Simulation summary

formula & symmetry & theory & volume of the unit cell [Å³] & number of formula units Z \\
\hline
TaNb2C3 & P-3m1 & PET-OMAD-S (machine-learned potential) & 66.02 & 1 \\